First-principles data

Calculations on saltonseaite (K<sub>3</sub>NaMnCl<sub>6</sub>) with r2SCAN+U+rVV10 yield a mean phonon frequency (K) of 113 cm-1, a mean phonon frequency (Na) of 154 cm-1, a mean phonon frequency (Mn) of 156 cm-1 and a mean phonon frequency (Cl) of 145 cm-1.
With r2SCAN+rVV10, we obtain for intermetallic Cs<sub>2</sub>NaBi (space group P6<sub>3</sub>/mmc) a mean phonon frequency (Cs) of 52 cm-1, a mean phonon frequency (Na) of 118 cm-1 and a mean phonon frequency (Bi) of 52 cm-1.
With r2SCAN meta-GGA, we obtain for barium iridate (space group C2/c) a mean phonon frequency (Ba) of 102 cm-1, a mean phonon frequency (Ir) of 174 cm-1 and a mean phonon frequency (O) of 373 cm-1.
Calculations on copper chromium disulfide (space group R3m) with r2SCAN meta-GGA yield a mean phonon frequency (Cu) of 113 cm-1, a mean phonon frequency (Cr) of 227 cm-1 and a mean phonon frequency (S) of 273 cm-1.
With r2SCAN+U, we obtain for magnesium nickel oxide (MgNi<sub>2</sub>O<sub>3</sub>) (space group Immm) a mean phonon frequency (Mg) of 341 cm-1, a mean phonon frequency (Ni) of 233 cm-1 and a mean phonon frequency (O) of 433 cm-1.
Calculations on zinc indium fluoride (ZnInF<sub>6</sub>) (space group R-3) with r2SCAN meta-GGA yield a mean phonon frequency (Zn) of 234 cm-1, a mean phonon frequency (In) of 161 cm-1 and a mean phonon frequency (F) of 269 cm-1.
Calculations on bismuth zinc oxide (BiZnO<sub>3</sub>) (space group R3) with r2SCAN meta-GGA yield a mean phonon frequency (Bi) of 126 cm-1, a mean phonon frequency (Zn) of 153 cm-1 and a mean phonon frequency (O) of 364 cm-1.
Calculations on Gd(SO4)F (space group Pnma) with r2SCAN meta-GGA yield a mean phonon frequency (Gd) of 139 cm-1, a mean phonon frequency (S) of 700 cm-1, a mean phonon frequency (O) of 511 cm-1 and a mean phonon frequency (F) of 252 cm-1.
Calculations on Cs3Nb2Cl9 (space group P63/mmc) with r2SCAN+rVV10 yield a mean phonon frequency of 151 cm-1, a Debye temperature of the mean phonon frequency of 290 K, a widest phonon gap of 42 cm-1, a zero point energy of 28.1 meV/atom and an isochoric specific heat at 298 K of 0.365 J/(g K).
Calculations on SrB<sub>2</sub>S<sub>4</sub> (space group Cccm) with r2SCAN meta-GGA yield a mean phonon frequency (Sr) of 108 cm-1, a mean phonon frequency (B) of 598 cm-1 and a mean phonon frequency (S) of 278 cm-1.
Calculations on yttrium cobalt oxide (Y<sub>5</sub>Co<sub>2</sub>O<sub>12</sub>) (space group P1) with r2SCAN+U yield a mean phonon frequency (Y) of 194 cm-1, a mean phonon frequency (Co) of 343 cm-1 and a mean phonon frequency (O) of 434 cm-1.